When BeB2O4 (Pc) is calculated with HSE06, the magnetic moment is 0.00 μB per formula unit.